First-principles data

Cs2Sc5MgIr8Ge2 (space group #139)
functional: r2SCAN+rVV10
unit cell volume: 714.2 Å³
number of formula units Z: 2

MnRu2Sb (manganese ruthenium antimonide) (space group #225)
functional: SevenNet-0 (machine-learned potential)
unit cell volume (Z = 4): 244.4 Å³